First-principles data

Within AM05, CsCl-type cesium bromide [Pm3̄m] is found to have a volume of the unit cell (Z = 1) of 81.68 Å³.
scandium tantalate [C2/c] was studied in PET-OMAD-S (machine-learned potential), where its volume of the unit cell (Z = 4) equals 261.1 Å³.